Calculated properties

Q: What does r²SCAN shifted to the HSE06 gap give for trigonal FrNaHgF6 (P312, #149)?
A: The calculated blueshift of the absorption onset from the bandgap is 0.01 eV, the threshold energy for direct absorption of 10 per micrometer is 2.67 eV, the linear absorption coefficient (direct transitions, 589 nm) is 0.00 per μm and the limiting efficiency of a 0.5-micrometre-thick solar cell based on the direct absorption spectrum is 5.8 %.

Task: estimate the HSE06 + SOC result for electrons in the conduction band of rhombohedral Ba3(BO3)2 (barium orthoborate) (R-3c, #167).
Answer: absolute Seebeck coefficient S(T = 300 K) at doping level N = 1e+18 cm⁻³ -398 uV/K, absolute Seebeck coefficient S(T = 300 K) at doping level N = 1e+19 cm⁻³ -208 uV/K, absolute Seebeck coefficient S(T = 300 K) at doping level N = 1e+20 cm⁻³ -78 uV/K and absolute Seebeck coefficient S(T = 300 K) at doping level N = 1e+21 cm⁻³ -77 uV/K

Q: What does r²SCAN+rVV10 shifted to the HSE06 gap give for orthorhombic Na4Ra3P4 (Immm, #71)?
A: The refractive index in the long-wavelength limit is 2.71, the high-frequency dielectric constant is 7.35, the refractive index at 589 nm is 3.05, the zero-frequency electronic birefringence Δn(0) is 0.133, the birefringence Δn at 589 nm is 0.183 and the threshold energy for direct absorption of 1 per micrometer is 1.59 eV.

Q: What does DFT-r2SCAN give for trigonal TaMo3Fe8 (P3m1, #156)?
A: The tantalum electric field gradient (Vzz) is -0.27 ×10²¹ V/m², the Ta quadrupolar asymmetry parameter ηQ is 0.00, the magnitude of the Ta quadrupole coupling constant is 20.6 MHz and the highest ν_NQR(Ta) is 4.41 MHz.

Task: estimate the DFT-PBEsol result for cubic BaCaY4O8 (F-43m, #216).
Answer: static εr 14.6

Task: estimate the r²SCAN shifted to the HSE06 gap result for orthorhombic Sr3P3O10Cl (Pnma, #62).
Answer: refractive index for 589 nm light polarised parallel to the a-axis 1.67, real part of the refractive index for E ∥ b at 589 nm 1.65 and refractive index along the c axis at 589 nm 1.65

Task: estimate the DFT-r2SCAN result for monoclinic Mn2Pd8Te (C2/m, #12).
Answer: distance between the nearest manganese and palladium atoms 2.62 Å, dNN(Pd–Pd) 2.68 Å and distance between the nearest palladium and tellurium atoms 2.69 Å

Task: estimate the DFT (LDA) result for monoclinic Cd4HgSeTe4(0 1 0) surface (Cm, #8) (film thickness 9.1 Å).
Answer: surface ionization energy 5.46 eV

Q: What does AM05 give for orthorhombic SbInO3 (Pna21, #33)?
A: The directionally averaged hole effective mass (harmonic mean) is 1.588 m_e.

Q: What does DFT-r2SCAN give for Mg5CuZn4 (P4/mmm)?
A: The hyperbolic window width is 0.00 eV and the absorptive part ε2 of the interband dielectric function averaged from 800 to 2500 nm is 57.

Task: estimate the DFT-r2SCAN result for tetragonal TiPt5Ga (P4/mmm, #123).
Answer: critical temperature for superconductivity with Coulomb parameter μ* = 0.10 0.00 K and critical temperature for superconductivity with Coulomb parameter μ* = 0.16 0.00 K

Q: What does DFT-PBEsol give for trigonal Hf2Ti2As (P-3m1, #164) (remark: without LO-TO splitting)?
A: The highest optical phonon frequency at Γ is 261 cm^-1.